- Hf2 Rh1 V2 [I4/mmm]: r²SCAN Vzz at the Hf nucleus 4.15 ×10²¹ V/m², ηQ(Hf) 0.84, Hf quadrupolar coupling magnitude 338 MHz, position of the highest-frequency peak in the hafnium NQR spectrum 66.9 MHz, Vzz at the V nucleus 3.24 ×10²¹ V/m², ηQ(V) 0.03
- B4 Ba2 Ir2 Rh3 [Fmmm]: r²SCAN Vzz at the Ba nucleus -19.9 ×10²¹ V/m², ηQ(Ba) 0.90, Ba quadrupolar coupling magnitude 113 MHz, position of the highest-frequency peak in the barium NQR spectrum 63.9 MHz, Vzz at the B nucleus 0.76 ×10²¹ V/m², ηQ(B) 0.44
- Ca1 F8 Li1 Pu1 [C2]: r2SCAN+U Vzz at the Li nucleus -0.055 ×10²¹ V/m², ηQ(Li) 0.70, Li quadrupolar coupling magnitude 0.053 MHz, position of the highest-frequency peak in the lithium NQR spectrum 0.029 MHz, Vzz at the Ca nucleus 1.75 ×10²¹ V/m², ηQ(Ca) 0.08
- Ta2Nb5Ni6 [R-3m]: r²SCAN Vzz at the Ta nucleus -16.7 ×10²¹ V/m², ηQ(Ta) 0.00, Ta quadrupolar coupling magnitude 1282 MHz, position of the highest-frequency peak in the tantalum NQR spectrum 275 MHz, Vzz at the Ni nucleus 0.93 ×10²¹ V/m², ηQ(Ni) 0.49
- Hf1 Se4 Sn1 [C2/m]: r2SCAN+rVV10 Vzz at the Hf nucleus 7.20 ×10²¹ V/m², ηQ(Hf) 0.68, Hf quadrupolar coupling magnitude 587 MHz, position of the highest-frequency peak in the hafnium NQR spectrum 120 MHz, Vzz at the Sn nucleus 6.03 ×10²¹ V/m², ηQ(Sn) 0.19
- Ga1 Sc2 Zn2 [P4/mbm]: r²SCAN Vzz at the Sc nucleus -3.79 ×10²¹ V/m², ηQ(Sc) 0.22, Sc quadrupolar coupling magnitude 20.2 MHz, position of the highest-frequency peak in the scandium NQR spectrum 4.30 MHz, Vzz at the Zn nucleus -5.19 ×10²¹ V/m², ηQ(Zn) 0.41
- SrPdAl6 [P4/mmm]: r²SCAN Vzz at the Sr nucleus 3.46 ×10²¹ V/m², ηQ(Sr) 0.00, Sr quadrupolar coupling magnitude 25.5 MHz, position of the highest-frequency peak in the strontium NQR spectrum 4.25 MHz, Vzz at the Pd nucleus 2.54 ×10²¹ V/m², ηQ(Pd) 0.00
- Ag2 Ba1 Se2 [I4/mmm]: r2SCAN+rVV10 Vzz at the Se nucleus 8.72 ×10²¹ V/m², ηQ(Se) 0.00
- KAg3Cd(CN)6 [P312]: r²SCAN Vzz at the Cd nucleus -1.51 ×10²¹ V/m², ηQ(Cd) 0.00, Vzz at the C nucleus -6.22 ×10²¹ V/m², ηQ(C) 0.05, Vzz at the N nucleus -6.78 ×10²¹ V/m², ηQ(N) 0.03
- La2Pd3Zn4In [P-4m2]: r²SCAN Vzz at the La nucleus 3.51 ×10²¹ V/m², ηQ(La) 0.04, La quadrupolar coupling magnitude 17.5 MHz, position of the highest-frequency peak in the lanthanum NQR spectrum 3.74 MHz, Vzz at the In nucleus -7.72 ×10²¹ V/m², ηQ(In) 0.00
- Al4 Ca1 Cu2 [Pnma]: r²SCAN Vzz at the Ca nucleus 0.93 ×10²¹ V/m², ηQ(Ca) 0.31, Ca quadrupolar coupling magnitude 0.913 MHz, position of the highest-frequency peak in the calcium NQR spectrum 0.194 MHz
- Br6 Ca1 K1 Tb1 [P-31c]: r2SCAN+rVV10 Vzz at the K nucleus 0.076 ×10²¹ V/m², ηQ(K) 0.00, K quadrupolar coupling magnitude 0.110 MHz, position of the highest-frequency peak in the potassium NQR spectrum 0.055 MHz, Vzz at the Ca nucleus 0.17 ×10²¹ V/m², ηQ(Ca) 0.00
- Ca1 Co1 N3 [C2/m]: r²SCAN Vzz at the Ca nucleus -1.49 ×10²¹ V/m², ηQ(Ca) 0.66, Ca quadrupolar coupling magnitude 1.47 MHz, position of the highest-frequency peak in the calcium NQR spectrum 0.301 MHz, Vzz at the Co nucleus -9.09 ×10²¹ V/m², ηQ(Co) 0.52
- K1 O8 Rb1 Re2 [C2/m]: r²SCAN Vzz at the Rb nucleus -2.31 ×10²¹ V/m², ηQ(Rb) 0.84, Rb quadrupolar coupling magnitude 7.45 MHz, position of the highest-frequency peak in the rubidium NQR spectrum 4.14 MHz, Vzz at the K nucleus -3.05 ×10²¹ V/m², ηQ(K) 0.01
- Y3ONSe2 [C2/m]: r²SCAN Vzz at the O nucleus -1.72 ×10²¹ V/m², ηQ(O) 0.78, O quadrupolar coupling magnitude 1.07 MHz, position of the highest-frequency peak in the oxygen NQR spectrum 0.293 MHz, Vzz at the N nucleus -1.77 ×10²¹ V/m², ηQ(N) 0.19
- Bi1 Ca1 Cl6 Rb1 [P-31c]: r2SCAN+rVV10 Vzz at the Rb nucleus -0.007 ×10²¹ V/m², ηQ(Rb) 0.00, Rb quadrupolar coupling magnitude 0.023 MHz, position of the highest-frequency peak in the rubidium NQR spectrum 0.011 MHz, Vzz at the Ca nucleus 0.27 ×10²¹ V/m², ηQ(Ca) 0.00
- Br6 H2 Re1 [P21/c]: r2SCAN+rVV10 Vzz at the Re nucleus -23.1 ×10²¹ V/m², ηQ(Re) 0.07, Re quadrupolar coupling magnitude 1082 MHz, position of the highest-frequency peak in the rhenium NQR spectrum 324 MHz, Vzz at the H nucleus 0.46 ×10²¹ V/m², ηQ(H) 0.05
- Ba8AuGe2 [C2/m]: r²SCAN Vzz at the Ge nucleus 3.08 ×10²¹ V/m², ηQ(Ge) 0.49, Ge quadrupolar coupling magnitude 14.6 MHz, position of the highest-frequency peak in the germanium NQR spectrum 2.39 MHz
- Ba1 Ir2 Si9 [C2/c]: r²SCAN Vzz at the Ba nucleus -0.40 ×10²¹ V/m², Ba quadrupolar coupling magnitude 2.28 MHz, position of the highest-frequency peak in the barium NQR spectrum 1.14 MHz
- Au1 Ca1 La1 Si3 [Fmmm]: r²SCAN Vzz at the Ca nucleus 0.40 ×10²¹ V/m², ηQ(Ca) 0.02, Ca quadrupolar coupling magnitude 0.399 MHz, position of the highest-frequency peak in the calcium NQR spectrum 0.086 MHz, Vzz at the La nucleus 0.73 ×10²¹ V/m², ηQ(La) 0.57
- Ag1 Pd8 Se2 [Cm]: r²SCAN Vzz at the Ag nucleus 4.65 ×10²¹ V/m², ηQ(Ag) 0.24, Vzz at the Se nucleus 3.03 ×10²¹ V/m², ηQ(Se) 0.24
- TiCuSi [P-62m]: r²SCAN Vzz at the Ti nucleus -1.42 ×10²¹ V/m², ηQ(Ti) 0.40, Ti quadrupolar coupling magnitude 8.51 MHz, position of the highest-frequency peak in the titanium NQR spectrum 1.79 MHz, Vzz at the Cu nucleus -0.31 ×10²¹ V/m², ηQ(Cu) 0.29
- MgZnPtO4 [Imma]: r²SCAN Vzz at the Mg nucleus 1.51 ×10²¹ V/m², ηQ(Mg) 0.05, Mg quadrupolar coupling magnitude 7.26 MHz, position of the highest-frequency peak in the magnesium NQR spectrum 2.18 MHz, Vzz at the Zn nucleus -5.64 ×10²¹ V/m², ηQ(Zn) 0.31
- Sr2Hf7O16 [R-3]: r²SCAN Vzz at the Sr nucleus -3.41 ×10²¹ V/m², ηQ(Sr) 0.00, Sr quadrupolar coupling magnitude 25.2 MHz, position of the highest-frequency peak in the strontium NQR spectrum 4.20 MHz